We ran r2SCAN+rVV10 on MgHgZn2Te4 (space group I-42m) and found that its formation energy is -0.55 eV/atom.
We ran PBEsol on Cd2BiCl (space group #160) and found that its formation energy is -0.18 eV/atom.